First-principles data

GGA-PBE predicts that BaPb3 (space group R-3m) has a volume of the unit cell (hexagonal axes) of 1254 Å³ and a number of atoms in the cell of 36.

optPBE-vdW predicts that TaFe2P2 (space group P-3m1) has a volume of the unit cell (5 atoms) of 67.47 Å³.

HSE predicts that AlB2-type VB2 has a volume of the unit cell of 22.85 Å³ and a number of formula units Z of 1.

GGA-PBEsol predicts that InSc3N4 (space group C2/m) has a volume of the unit cell of 184.7 Å³ and a number of formula units Z of 2.

r2SCAN+U gives Fe1 Ga1 O3 (space group R3m) a volume of the unit cell (hexagonal axes) of 157.7 Å³ and a number of formula units Z of 3.

r2SCAN+rVV10 gives C14H10O6S (space group P21/m) a volume of the unit cell of 587.8 Å³ and a number of formula units Z of 2.

BLYP predicts that Mg2 S1 Te1 (space group I-42d) has a volume of the unit cell of 465.8 Å³ and a number of formula units Z of 4.

GGA-PBEsol gives rutile SnO2 (space group P42/mnm) a volume of the unit cell (6 atoms) of 72.69 Å³.

GGA-PBEsol predicts that Ge1 Pd1 Ti1 (space group P-62m) has a volume of the unit cell (9 atoms) of 137.2 Å³.

revTPSS gives CdI2-type GeI2 (space group P-3m1) (remark: it relaxed far from the starting structure) a volume of the unit cell of 138.0 Å³ and a number of formula units Z of 1.

N12 gives Hg1 Se3 Te2 Zn4 (space group R3m) a volume of the unit cell (hexagonal axes) of 780.3 Å³ and a number of formula units Z of 3.

LDA gives Cs2InScS4 (space group P-3m1) a volume of the unit cell of 196.9 Å³ and a number of formula units Z of 1.

r²SCAN predicts that Sc3MgIn4 (space group I4/mmm) has a volume of the unit cell (Z = 2) of 353.9 Å³.

r²SCAN gives N1 Ti2 Zr1 (space group Cmmm) a volume of the unit cell of 121.1 Å³ and a number of formula units Z of 2.

GGA-PBEsol gives H7 Mg2 Mn1 (space group Imm2) a volume of the unit cell of 141.8 Å³ and a number of atoms in the cell of 20.

r2SCAN+D3(BJ) gives C1 Cl1 N1 (space group Pmmn) a volume of the unit cell (6 atoms) of 117.5 Å³.

r²SCAN gives Ga2 Sn3 (space group R-3c) a volume of the unit cell (hexagonal axes) of 741.6 Å³ and a number of atoms in the cell of 30.

r²SCAN predicts that Ca1 P1 (space group P-62m) has a volume of the unit cell (12 atoms) of 289.2 Å³.

r²SCAN predicts that Sc3PS2 (space group Immm) has a volume of the unit cell of 217.1 Å³ and a number of formula units Z of 2.

r²SCAN gives Ag2 In1 Sr8 (space group C2/m) a volume of the unit cell of 909.9 Å³, a number of formula units Z of 2 and a volume per atom of 41.36 Å³.

r²SCAN predicts that C6 Na1 Y11 (space group P3m1) has a volume of the unit cell (Z = 1) of 421.0 Å³.

GGA-PBE gives Y3Sc3AlN7 (space group R3m) a volume of the unit cell (hexagonal axes, Z = 3) of 523.0 Å³.

GGA-PBE gives As2 Ni4 Zr1 (space group P42/mnm) a volume of the unit cell of 188.0 Å³ and a number of formula units Z of 2.

GGA-PBE gives wurtzite BeTe (space group P63mc) a volume of the unit cell of 90.81 Å³ and a number of atoms in the cell of 4.

r2SCAN+rVV10 predicts that Ag1 Sc5 Se8 (space group F-43m) has a volume of the unit cell (Z = 4) of 1402 Å³.

r²SCAN predicts that B1 Li1 O3 Sn1 (space group P-1) has a volume of the unit cell of 165.8 Å³ and a number of formula units Z of 2.

GGA-PBEsol predicts that chalcopyrite CdGeP2 (space group I-42d) has a volume of the unit cell (Z = 4) of 354.6 Å³.

r2SCAN0 gives Li1 N1 O3 (space group R-3c) a volume of the unit cell (hexagonal axes, 30 atoms) of 278.1 Å³.

r²SCAN gives B1 I4 Tl1 (space group I41/amd) a volume of the unit cell (Z = 4) of 1016 Å³ and a volume per atom of 42.35 Å³.

LDA predicts that Al2 P3 Sb1 (space group P3m1) has a volume of the unit cell of 136.7 Å³, a number of formula units Z of 1 and a volume per atom of 22.79 Å³.

rev-vdW-DF2 gives S4 Te1 Zn5 (space group I-4m2) a volume of the unit cell (20 atoms) of 434.3 Å³.

r2SCAN+rVV10 gives Mg1 Sb2 Se4 (space group Cmc21) a volume of the unit cell (28 atoms) of 753.8 Å³.